crystal & space group & case & method & remark & result \\
\hline
Lu3Os & Pnma, No. 62 & - & r2SCAN & - & energy above the convex hull 0.0 meV atom⁻¹; crystal binding energy relative to isolated atoms 5.59 eV per atom; electronic density of states at the Fermi level N(EF) 0.62 per eV per atom; bare electronic specific heat coefficient γ 5.80 mJ/(mol K²); density 12.2 g/cc; heat of formation with spin-orbit effects included -0.310 eV per atom \\
Ca3In6Pd5 & Pmmn, No. 59 & - & r2SCAN & - & energy above the convex hull 24 meV atom⁻¹; crystal binding energy relative to isolated atoms 3.63 eV per atom; electronic density of states at the Fermi level N(EF) 0.49 per eV per atom; bare electronic specific heat coefficient γ 16.2 mJ/(mol K²); density 7.41 g/cc \\
Au6Nb2Ta & R-3m, No. 166 & at 6 GPa & PBEsol+DMFT & - & electronic specific-heat coefficient γ 6.777 mJ/(mol K²) \\
LaCoGa5 & P4/mmm & - & r2SCAN & - & energy above the convex hull 88 meV atom⁻¹; crystal binding energy relative to isolated atoms 3.65 eV per atom; electronic density of states at the Fermi level N(EF) 0.32 per eV per atom; bare electronic specific heat coefficient γ 5.32 mJ/(mol K²); density 7.01 g/cc \\
melt-quenched amorphous SiO2-Y2O3-K2O-CaO (molar ratio 65.8:18.4:8.2:7.6) & - & - & r2SCAN+rVV10 & a learned potential made the glass & vibrational entropy at 300 K 2.19 k_B per atom; zero-point energy 84.1 meV atom⁻¹ \\
ZnNi2AuN & P4/mmm & - & PBEsol+DMFT & - & electronic specific-heat coefficient γ 5.975 mJ/(mol K²) \\
AuRhY3 & P2_1/c, No. 14 & - & r2SCAN & - & energy above the convex hull 32 meV atom⁻¹; crystal binding energy relative to isolated atoms 5.00 eV per atom; electronic density of states at the Fermi level N(EF) 0.73 per eV per atom; bare electronic specific heat coefficient γ 8.60 mJ/(mol K²); density 7.45 g/cc; heat of formation with spin-orbit effects included -0.773 eV per atom \\
Mg2Pt3Si5 & Cmc2_1, No. 36 & - & r2SCAN & - & energy above the convex hull 112 meV atom⁻¹; crystal binding energy relative to isolated atoms 4.89 eV per atom; electronic density of states at the Fermi level N(EF) 0.23 per eV per atom; bare electronic specific heat coefficient γ 5.3 mJ/(mol K²); density 8.19 g/cc; heat of formation with spin-orbit effects included -0.507 eV per atom \\